crystal & symmetry & functional & unscreened plasma frequency [eV] & rms electron group velocity at E_F [×10⁵ m/s] & product of resistivity and mean free path [×10⁻¹⁶ Ω m²] & ω_p,min [eV] & Drude plasma energy (maximum over directions) [eV] & figure of merit ρλ along the optimal transport axis [×10⁻¹⁶ Ω m²] \\
\hline
Be8RhTa3 & P3m1, trigonal & DFT-r2SCAN & 2.31 & 2.53 & 25.6 & 2.13 & 2.65 & 20.6 \\
Rh2VGe & Pmmn & DFT-r2SCAN & 2.86 & 2.62 & 17.2 & 2.10 & 3.51 & 12.2 \\
Hf3NiPd3As4 & Pm & DFT-r2SCAN & 1.02 & 3.05 & 148 & 0.81 & 1.17 & 103 \\
InMg2Pd & P4/mmm, tetragonal & DFT-r2SCAN & 7.04 & 12.2 & 12.9 & 7.00 & 7.14 & 12.6 \\
NiPtZr2 & P2_1/m, monoclinic & DFT-r2SCAN & 3.39 & 4.20 & 19.1 & 3.11 & 3.86 & 15.0 \\
Ba3InGa & C2/m & DFT-r2SCAN & 1.78 & 3.17 & 55.0 & 0.88 & 2.71 & 25.4 \\
Bi3La2Y & P-3m1, trigonal & r2SCAN+rVV10 & 1.43 & 5.14 & 127 & 1.40 & 1.44 & 126 \\
As2CuLa2O2Zn & P-4m2, tetragonal & DFT-r2SCAN & 2.62 & 4.32 & 32.2 & 1.11 & 3.11 & 23.2 \\